Simulation summary

| formula | symmetry | theory | result |
|---|---|---|---|
| AlNi5P | No. 123 | r2SCAN | unit cell volume 78.33 Å³; number of formula units Z 1 |
| Li8Sn | No. 148 | r2SCAN | volume of the conventional unit cell (hexagonal axes, Z = 3) 505.4 Å³; volume per atom 18.72 Å³ |
| BaH6KLu | No. 187 | r²SCAN+rVV10 | unit cell volume (Z = 1) 128.1 Å³ |
| BaBr3Cs | No. 167 | HSE06 | cell volume V (hexagonal axes) 1418 Å³; number of atoms in the cell 30 |
| AuF4In | No. 65 | MACE-MPA-0+D3(BJ) (machine-learned potential) | unit-cell volume (Z = 2) 212.0 Å³; volume per atom 17.67 Å³ |
| Cs3Mo2Br9 | P63/mmc | r²SCAN+U+rVV10 | unit-cell volume (28 atoms) 938.6 Å³ |
| PdPtRuW | No. 47 | PBEsol | cell volume (Z = 1) 57.91 Å³; volume per atom 14.48 Å³ |
| Cd3Te5Zn2 | No. 8 | r2SCAN | cell volume 648.5 Å³; number of formula units Z 2 |